G0W0 from r²SCAN (with r²SCAN's spin-orbit coupling added) gives tetragonal TlSeH (P4/nmm) a calculated minimum direct band gap (G0W0+SOC) of 2.03 eV and a smallest vertical gap minus band gap by single-shot GW including spin-orbit effects of 0.28 eV.

G0W0 from r²SCAN (with r²SCAN's spin-orbit coupling added) predicts that orthorhombic lithium calcium germanate (Pmn2_1) has a calculated minimum direct band gap (G0W0+SOC) of 7.22 eV and a smallest vertical gap minus band gap by single-shot GW including spin-orbit effects of 0.02 eV.

G0W0 from r²SCAN (with r²SCAN's spin-orbit coupling added) predicts that rhombohedral thallium(I) hexafluoroantimonate (R-3) has a calculated minimum direct band gap (G0W0+SOC) of 7.99 eV and a smallest vertical gap minus band gap by single-shot GW including spin-orbit effects of 0.21 eV.

G0W0 from r²SCAN (with r²SCAN's spin-orbit coupling added) predicts that monoclinic KBaInBr4 (Cc) has a calculated minimum direct band gap (G0W0+SOC) of 5.10 eV and a smallest vertical gap minus band gap by single-shot GW including spin-orbit effects of 0.09 eV.

G0W0 from r²SCAN (with r²SCAN's spin-orbit coupling added) predicts that Cs2SnBi2 (Ibam) has a calculated minimum direct band gap (G0W0+SOC) of 0.88 eV and a smallest vertical gap minus band gap by single-shot GW including spin-orbit effects of 0.00 eV.

G0W0 from r²SCAN (with r²SCAN's spin-orbit coupling added) gives tetragonal bismuth(III) oxyiodide a calculated minimum direct band gap (G0W0+SOC) of 2.44 eV and a smallest vertical gap minus band gap by single-shot GW including spin-orbit effects of 0.09 eV.

G0W0 from r²SCAN predicts that monoclinic HB3O5 (P2_1) has a calculated minimum direct band gap (G0W0+SOC) of 11.08 eV and a smallest vertical gap minus band gap by single-shot GW including spin-orbit effects of 0.14 eV.

G0W0 from r²SCAN (with r²SCAN's spin-orbit coupling added) gives IrP3H6 (R32) a calculated minimum direct band gap (G0W0+SOC) of 3.98 eV and a smallest vertical gap minus band gap by single-shot GW including spin-orbit effects of 0.38 eV.